Task: estimate the r2SCAN result for HfIr2Zn in P4/mmm.
Answer: unit cell volume 61.24 Å³ and number of formula units Z 1

Task: estimate the MACE-MPA-0 (machine-learned potential) result for Ta4Co3IrGe4 in R3m.
Answer: unit cell volume (hexagonal axes, 36 atoms) 604.5 Å³ and volume per atom 16.79 Å³

Task: estimate the vdW-DF-C09 result for Bi3TiAl2O9 in P4/mmm.
Answer: unit cell volume (Z = 1) 169.8 Å³

Task: estimate the LDA result for InGa3N3Sb in P3m1.
Answer: unit cell volume (Z = 1) 128.2 Å³ and volume per atom 16.02 Å³

Task: estimate the r2SCAN result for BeH2 in I-42d.
Answer: unit cell volume 96.96 Å³ and number of atoms in the cell 12

Q: What does r2SCAN+U give for SrNiSi2O6 in C2/c?
A: The unit cell volume is 458.8 Å³ and the number of atoms in the cell is 40.

Q: What does MS-PBEl give for V3Al in Cmcm?
A: The unit cell volume (16 atoms) is 221.1 Å³.

Q: What does r2SCAN+rVV10 give for BaBe2Sb2 in P-3m1?
A: The unit cell volume (5 atoms) is 125.9 Å³ and the volume per atom is 25.18 Å³.

Q: What does PBEsol give for Li2GeN2 in I4/mmm?
A: The unit cell volume (10 atoms) is 143.5 Å³.

Task: estimate the PBEsol result for Zn2GaMg in C2/m.
Answer: unit cell volume (8 atoms) 131.3 Å³ and volume per atom 16.41 Å³

Task: estimate the r2SCAN result for PdAuIn4 in P4/mmm.
Answer: unit cell volume (6 atoms) 135.8 Å³

Task: estimate the PBEsol result for Na2Ca2AsP in P-4m2.
Answer: unit cell volume 156.7 Å³ and number of formula units Z 1

Q: What does r2SCAN+rVV10 give for Pb4AsSe3 in Pm-3m?
A: The unit cell volume is 225.4 Å³ and the number of formula units Z is 1.

Q: What does LDA give for NaZnHI2 in Pmmm?
A: The unit cell volume is 115.6 Å³ and the number of formula units Z is 1.

Task: estimate the PBEsol result for Li3La3Pd2PtSi3 in Imm2.
Answer: unit cell volume (24 atoms) 438.7 Å³ and volume per atom 18.28 Å³

Q: What does r2SCAN give for NdMn2Ge2 in I4/mmm?
A: The unit cell volume is 190.1 Å³, the number of atoms in the cell is 10 and the volume per atom is 19.01 Å³.

Task: estimate the PBEsol result for MgSc2InN in P4/mmm.
Answer: unit cell volume 84.40 Å³, number of formula units Z 1 and volume per atom 16.88 Å³

Q: What does r2SCAN give for Y2NiRhAs2 in Pmc21?
A: The unit cell volume is 216.5 Å³, the number of formula units Z is 2 and the volume per atom is 18.04 Å³.

Q: What does r2SCAN+rVV10 give for Sc2Rh3Sn in P-3m1?
A: The unit cell volume is 97.62 Å³ and the number of atoms in the cell is 6.

Task: estimate the PBE result for Ti5Ge3 in P6_3/mcm.
Answer: unit cell volume (Z = 2) 259.8 Å³

Task: estimate the r2SCAN result for Cs2Rb2SeS3 in Pmm2.
Answer: unit cell volume (8 atoms) 334.1 Å³ and volume per atom 41.76 Å³

Q: What does PET-MAD-S 1.6+D3(BJ) (machine-learned potential) give for Mo2S2SeTe in P3m1?
A: The unit cell volume is 120.9 Å³, the number of formula units Z is 1 and the volume per atom is 20.14 Å³.

Q: What does PET-OMat-S (machine-learned potential) give for ZrTa2WC4 in Cmmm?
A: The unit cell volume (16 atoms) is 182.2 Å³.

Q: What does r2SCAN give for MoCrP2 in Imm2?
A: The unit cell volume is 108.8 Å³ and the number of formula units Z is 2.